Crystal & Symmetry & Theory & Remark & Formation energy per atom [eV atom⁻¹] & expt. \\
\hline
KZnAs (potassium zinc arsenide) & P6$_3$/mmc, hexagonal & r²SCAN+D3(BJ) & - & -0.60 & - \\
intermetallic Ir$_2$Ag$_3$ & R$\bar{3}$m, rhombohedral & r²SCAN+rVV10 & - & 0.29 & - \\
MoMn3Al2Ge2 & P-4m2 & r2SCAN & - & -0.14 & - \\
Sc$_2$Cu$_2$C (scandium copper carbide) & R$\bar{3}$m, rhombohedral & vdW-DF-cx & doubtful: it includes the strain energy of another functional's geometry & -0.18 & - \\
Ba$_6$Au$_3$Sb$_2$As & Immm, orthorhombic & LDA & doubtful: it includes the strain energy of another functional's geometry & -0.91 & - \\
CsCl-type TmAu & Pm-3m & revTPSS & - & -0.84 & - \\
Ba3Zn4Ge2 & C2/m & LDA & doubtful: it includes the strain energy of another functional's geometry & -0.32 & - \\
iridium(III) sulfate & R$\bar{3}$, rhombohedral & r2SCAN & - & -1.09 & - \\
half-Heusler zirconium nickel tin & - & BEEF-vdW & - & -0.64 & - \\
ordered Hg$_{0.25}$Cd$_{0.75}$S & Pm$\bar{3}$m, cubic & r²SCAN+rVV10 & - & -0.58 & - \\
TaNb$_2$C$_2$ (tantalum niobium carbide) & Immm, orthorhombic & r2SCAN & - & -0.64 & - \\
MgHg3S4 & P-43m & r²SCAN+rVV10 & - & -0.55 & - \\
La2Al3Sn & P6/mmm & r2SCAN & - & -0.63 & - \\
C$_{13}$H$_{22}$O & P2$_1$, monoclinic & r²SCAN+rVV10 & - & -0.19 & - \\
antifluorite Li2Te & Fm-3m & r²SCAN0 & - & -1.28 & formation enthalpy -85 kcal/mol (298 K) \\
LiMgAl$_7$P$_8$ (lithium magnesium aluminum phosphide) & F$\bar{4}$3m, cubic & r²SCANh & - & -0.76 & - \\
AlGeTe & R$\bar{3}$m, rhombohedral & r²SCAN+D4 & - & -0.33 & - \\
intermetallic Rh$_6$Pd$_5$ & P$\bar{1}$, triclinic & r2SCAN & - & 0.09 & - \\
AgRhCu3 & P2/m & HSE06 & - & 0.15 & - \\
intermetallic Pd$_6$PtCu$_5$ & P2/m, monoclinic & r2SCAN & - & -0.10 & - \\
intermetallic Nb$_2$Co$_2$Ni & Immm, orthorhombic & r2SCAN & - & -0.03 & - \\
BaIn2Se4 & I422 & r²SCAN+rVV10 & - & -1.22 & - \\
intermetallic TaNi$_2$ & Fd$\bar{3}$m, cubic & OFR2 & - & -0.24 & - \\
AlPu3S6 & Cmc21 & r2SCAN & - & -1.95 & - \\
Ba$_3$Be$_4$Si$_4$B$_4$O$_{21}$ & Pmn2$_1$, orthorhombic & r2SCAN & - & -3.02 & - \\
intermetallic Ta$_2$NbW$_5$ & Cmmm, orthorhombic & PET-OMAD-S (machine-learned potential) & - & -0.06 & - \\
Na$_3$Sn$_2$ClF$_6$ & R$\bar{3}$c, rhombohedral & HSE06+D3 & - & -2.50 & - \\
intermetallic LaYInGa & F$\bar{4}$3m, cubic & r2SCAN & - & -0.60 & - \\
A15 Nb$_3$Pt & - & r2SCAN & - & -0.46 & - \\
intermetallic Ca$_3$Ga$_2$Bi$_4$ & C2/c, monoclinic & r²SCAN+rVV10 & - & -0.59 & - \\
GaAlS3 & Cc & r2SCAN & - & -1.03 & - \\
Ba$_3$RuFe$_2$O$_9$ (barium ruthenium iron oxide) & P$\bar{3}$m1, trigonal & HSE06 & - & -2.00 & - \\